Computed values

Crystal	Symmetry	Theory	Remark	Result
Ac2InAlO6	R-3, #148	DFT-r2SCAN	-	magnetic moment 0.00 μB/formula unit
Ag2Mn2B2O7	P-31c, #163	PBE+U	another spin order may be lower	magnetic moment per formula unit 8.00 μB
alpha-manganous sulfate	-	MS2	other calculations of this phase find no net moment	magnetic moment 5.00 μB per formula unit
Mo6GaSi11	P2_1/m, #11	DFT-r2SCAN	-	total magnetic moment per formula unit 0.00 μB
K2(NH3)H2	Amm2, #38	DFT-PBE	-	total magnetic moment 0.00 μB per formula unit
LaAuO3	Pbcm, #57	DFT-r2SCAN	-	total magnetic moment 0.00 μB per formula unit
CaCuAs	P63/mmc	r²SCAN+rVV10	-	total spin moment 0.00 μB per formula unit
Y2Ge	Cmcm	r²SCAN+rVV10	-	net moment per formula unit 0.00 μB